{"compound": "Mn4Co3Fe", "space_group": "Im-3m", "method": "LDA", "density of states N(E) averaged over approximately EF ± 0.2 eV [states/eV per atom]": 1.185, "spin polarization around the Fermi energy [%]": 79.66, "largest on-site spin moment [μB]": 2.466}
{"compound": "CaTaNO2", "space_group": "P4mm", "method": "TASK", "conduction-band effective mass [m_e]": 0.62}
{"compound": "MoOCl2", "space_group": "C2/m", "method": "BLYP", "remark": "it relaxed far from the starting structure", "ΔHf [eV atom⁻¹]": -1.43, "observed": "formation enthalpy -126 kcal/mol, or -1.37 eV/atom (298 K)"}
{"compound": "Al4IrRh3", "space_group": "P4/mmm", "method": "HSE12s", "computed VBM–CBM gap [eV]": 0.00}
{"compound": "KBi3O4Br2", "space_group": "Amm2", "method": "r2SCAN", "mean Bader basin volume V_Bader of K [Å3]": 18.1, "mean Bader basin volume V_Bader of Bi [Å3]": 21.0, "mean Bader basin volume V_Bader of O [Å3]": 14.1, "mean Bader basin volume V_Bader of Br [Å3]": 35.4}
{"compound": "Ba3SiO5", "space_group": "I4/mcm", "system": "Si monovacancy", "method": "HSE06", "double donor level (+2/+1) above Ev [eV]": 0.55, "double donor level (+2/+1) below Ec [eV]": 4.47, "donor level (+1/0) above Ev [eV]": 1.16, "donor level (+1/0) below Ec [eV]": 3.85, "transition level (0/-2) above Ev [eV]": 1.58, "transition level (0/-2) below Ec [eV]": 3.43}
{"compound": "amorphous 64.6HfO2·11.6Al2O3·10.4Nb2O5·13.4ZrO2", "method": "r2SCAN+rVV10", "remark": "a learned potential made the glass", "κ_min (Cahill-Pohl, 300 K) [W m⁻¹ K⁻¹]": 0.98, "high-temperature minimum thermal conductivity (Cahill model) [W m⁻¹ K⁻¹]": 1.1, "vL [km s⁻¹]": 5.14, "transverse sound velocity [km s⁻¹]": 2.66}
{"compound": "Cr2MgO5", "space_group": "Cmcm", "method": "r2SCAN+rVV10", "remark": "doubtful: it includes the strain energy of another functional's geometry", "ΔHf [eV atom⁻¹]": -2.24}
{"compound": "Al4IrY2Ge2", "space_group": "I4/mmm", "method": "r2SCAN", "a-axis resistivity at room temperature [μΩ·cm]": 21, "resistivity parallel to c at room temperature [μΩ·cm]": 77}
{"compound": "SnCs3PS7", "space_group": "P-1", "method": "r2SCAN+rVV10 shifted to the HSE06 gap", "direct absorption onset at α = 1 μm⁻¹ [eV]": 3.40, "computed offset of the absorption onset above the band gap [eV]": 0.25, "direct absorption onset at α = 10 μm⁻¹ [eV]": 3.60, "linear absorption coefficient (direct transitions, 589 nm) [per μm]": 0.00, "limiting efficiency of a 0.5-micrometre-thick solar cell based on the direct absorption spectrum [%]": 1.7}
{"compound": "beta-HfB2O5", "method": "r2SCAN0", "elastic constant C33 [GPa]": 487, "elastic constant C44 [GPa]": 168, "elastic constant C66 [GPa]": 142}
{"compound": "Mn2Ba2As2O", "space_group": "C2/m", "method": "r2SCAN", "n(Ba 5p) per atom summed over filled states": 6.0, "VBM-referenced center of mass of the occupied Ba 5p partial DOS [eV]": -13.46, "n(Mn 3d) per atom summed over filled states": 5.5, "VBM-referenced center of mass of the occupied Mn 3d partial DOS [eV]": -2.80, "n(As 4s) per atom summed over filled states": 1.8, "VBM-referenced center of mass of the occupied As 4s partial DOS [eV]": -10.24}